DFT results

Compound	Space group	System	Method	Calculated energy gap of the cell's light-absorbing material [eV]	experiment
TlPb2BiO4	Pmn21	light: 405, lifetime: 1, gap: HSE06, bands: semilocal	HSE06, with r2SCAN's spin-orbit correction	2.71	-
gallium arsenide	-	-	HSE06, with r2SCAN's spin-orbit correction	1.34	band gap 1.43 eV (zincblende)